crystal, symmetry, system, theory, remark, result
Ca4SiN4, #14, Si interstitial (Si_i), DD-RSH-CAM, -, (+4/+3) defect level above the top of the valence band 0.64 eV; (+4/+3) defect level below the bottom of the conduction band 2.29 eV; (+1/-1) defect level above the top of the valence band 2.31 eV; (+1/-1) defect level below the bottom of the conduction band 0.62 eV; (-1/-2) defect level above the top of the valence band 2.87 eV; (-1/-2) defect level below the bottom of the conduction band 0.06 eV
YPt2Ga, P63/mmc, -, r2SCAN, -, unscreened Drude plasma energy 4.99 eV; smallest principal Drude plasma energy ħω_p 4.19 eV; energy of the lowest plasmon mode 13.67 eV; LSPR quality factor −ε′/ε″ (λ = 633 nm) 0.40; αs (opaque sample) 39 %; T_vis of a 10 nm film 36 %
SnSbSe2, #11, -, r2SCAN+rVV10, -, elastic modulus c44 9.3 GPa; elastic modulus c55 16.9 GPa; elastic modulus c66 21.8 GPa; elastic modulus c15 -1.3 GPa; elastic modulus c25 -1.8 GPa; elastic modulus c35 -1.6 GPa
NaS (disodium disulfide), #64, -, SevenNet-0 (machine-learned potential), doubtful: it relaxed to a cell whose proportions differ from the given one's by over 8%, Voigt–Reuss–Hill shear modulus 6.24 GPa; Young's modulus E in the Hill approximation 16.87 GPa; polycrystalline Poisson's ratio ν (Hill average) 0.351; vL (polycrystal) 3.793 km/s; isotropic aggregate VS 1.816 km/s; Debye temperature from elastic constants 210.3 K
WMo3Se2S6, #187, -, r2SCAN+rVV10, -, E_above_hull 26 meV/atom; cohesive energy (E_coh) 5.08 eV/atom; density 6.09 g/cc; heat of formation with spin-orbit effects included -0.881 eV/atom
ZnP4, P41212, interstitial H, HSE06, -, (+1/-1) defect level above the top of the valence band 1.08 eV; (+1/-1) defect level below the bottom of the conduction band 0.48 eV
CaZn5Se2Te4, #156, -, PBEsol, -, heat of formation -0.57 eV/atom
La2Pd2O5, P42/m, at 600 K, r2SCAN, -, a-axis lattice thermal conductivity of a single 100 nm grain 2.6 W m⁻¹ K⁻¹; grain-interior phonon thermal conductivity parallel to b at 100 nm grain size 2.6 W m⁻¹ K⁻¹; c-axis lattice thermal conductivity of a single 100 nm grain 3.9 W m⁻¹ K⁻¹
MnFePt2, #123, -, r2SCAN, -, density 14.56 g/cc; energy relative to the most stable decomposition products 42 meV/atom; cohesive energy (E_coh) 5.32 eV/atom; total DOS at the Fermi energy 0.70 per eV per atom
BaAgIn4, #63, -, r2SCAN, -, main component Vzz of the EFG tensor at Ba 4.26 ×10²¹ V/m²; EFG asymmetry parameter η at the Ba site 0.43; Ba NQCC (absolute value) 24.3 MHz; highest zero-field quadrupole resonance frequency of the Ba nuclei 12.5 MHz; main component Vzz of the EFG tensor at Ag -0.25 ×10²¹ V/m²; EFG asymmetry parameter η at the Ag site 0.87
Zr4SiC2Sb, #187, -, MACE-MPA-0 (machine-learned potential), -, softest optical mode frequency at q = 0 (negative if unstable) 77.12 1/cm
RhPtP, #216, -, r2SCAN, -, unscreened Drude plasma energy 4.90 eV; energy of the lowest plasmon mode 12.96 eV; αs (opaque sample) 46 %; T_vis of a 10 nm film 25 %; interband ε2 averaged over 800–2500 nm 23
Li4BiInO6, #5, -, r2SCAN, -, mean atoms-in-molecules (AIM) basin volume for Li 3.2 Å3; mean atoms-in-molecules (AIM) basin volume for Bi 12.1 Å3; mean atoms-in-molecules (AIM) basin volume for In 11.3 Å3; mean atoms-in-molecules (AIM) basin volume for O 14.9 Å3
Ba6Cu2N, #14, -, r2SCAN, -, E_above_hull 81 meV/atom; cohesive energy (E_coh) 2.89 eV/atom; density 4.52 g/cc
KRhF6, #148, -, r2SCAN, -, average electron effective mass 40.00 m₀
zinc-blende gallium(III) arsenide, #216, Sn-for-Ga substitution adjacent to an In-for-Ga substitution (Sn_Ga–In_Ga), r2SCAN, -, minimum computed energy of the pair at 5.67 Å relative to the pair at its shortest separation (total charge +1) -0.01 eV
TaPd2, #71, "Bi-for-Ta substitution (Bi_Ta), sublattice concentration 1/9", PBEsol, -, DOS within ~0.4 eV of EF 0.627 states/eV per atom
Pd3CuSb, #11, -, r2SCAN, -, Sb 5p PDOS per atom integrated over occupied states 3.3; occupied Sb 5p band centre relative to EF -4.67 eV
chalcopyrite ZnGeSb2, -, -, r2SCAN+rVV10, without LO-TO splitting, highest-frequency Γ mode without LO–TO splitting 231 1/cm
InTiSe2, P-6m2, -, r2SCAN, -, unscreened Drude plasma energy 3.49 eV; smallest principal Drude plasma energy ħω_p 2.10 eV; energy of the lowest plasmon mode 7.16 eV; αs (opaque sample) 53 %; T_vis of a 10 nm film 46 %; width of the hyperbolic frequency range 0.03 eV
AgAlSiTe4, I-4, -, Boltzmann equation in r2SCAN+rVV10, -, "r2SCAN BTE coherent share of κ_lat at room temperature 1.91 %; r2SCAN Boltzmann-transport lattice thermal conductivity anisotropy (highest/lowest direction) at room temperature 1.01; worst-direction phonon thermal conductivity kph at room temperature (Boltzmann transport, r2SCAN) 2.50 W m⁻¹ K⁻¹; mean relative phonon linewidth at room temperature (BTE, r2SCAN) 1.32 %; r²SCAN+rVV10 κl,avg at room temperature 2.5 W m⁻¹ K⁻¹"
tetragonal LaCuOS (101)/monoclinic Y2SiO5 (11-1) junction, -, -, r2SCAN+rVV10, -, work per unit area to separate the interface into two free surfaces 1.30 J m-2; minimum atom–atom distance between film and substrate 2.16 Å; interfacial dipole -0.38 eV
NiAuAgSn2, P3m1, on the lattice of PdAuAgSn2, HSE06, -, DOS within ~0.2 eV of EF 0.267 states/eV per atom
Cs2Mn3Se4, #72, -, r2SCAN + spin-orbit coupling, -, MAE per unit volume 0.22 MJ/m³; magnetic anisotropy energy (MAE) 0.12 meV per magnetic atom